Computed values

1. Mn<sub>3</sub>O<sub>5</sub>F [P2/m]: HSE06 calculated electronic band gap 0.00 eV
2. Sn<sub>3</sub>Gd<sub>5</sub>O [P6<sub>3</sub>/mcm]: r²SCAN d<sub>NN</sub>(Gd–O) 2.58 Å, d<sub>NN</sub>(Gd–Sn) 3.12 Å
3. rhombohedral antimony tritelluride, Sn-for-Sb substitution (SnSb): HSE06 E(0/1-) - E<sub>VBM</sub> 0.00 eV, E<sub>CBM</sub> - E(0/1-) 0.45 eV
4. La2Ti2O7 [P21]: r²SCAN largest electro-optic tensor element r<sub>ij</sub> 21.5 pm/V, max. electro-optic FOM (n³r) 262 pm/V, maximum electro-optic figure of merit n³r/ε (ε along the field) 4.89 pm/V
5. MgCaSe<sub>2</sub> [R-3m]: r2SCAN shifted to the HSE06 gap ordinary index n<sub>o</sub> at 589 nm (E ⊥ c) 2.48, c-axis refractive index at 589 nm 2.49
6. MoCaSrRaO<sub>6</sub> [F-43m]: r2SCAN shifted to the HSE06 gap n<sub>∞</sub> 2.13, high-frequency relative permittivity 4.54, real part of the complex refractive index at 589 nm 2.21, Abbe number (ν<sub>d</sub>) 18, direct absorption onset at α = 1 μm⁻¹ 3.84 eV, calculated absorption edge offset above E<sub>g</sub> 0.39 eV
7. CuSr<sub>2</sub>F<sub>6</sub> [Cmce], (110) facet, outermost layer a half-occupied layer of F, subsurface Sr: r²SCAN outward shift δz of outer F atoms with respect to mid-slab -0.15 Å
8. RhRuV<sub>2</sub> [Amm2]: r²SCAN stiffness coefficient c<sub>44</sub> 113 GPa, stiffness coefficient c<sub>55</sub> 109 GPa, stiffness coefficient c<sub>66</sub> 102 GPa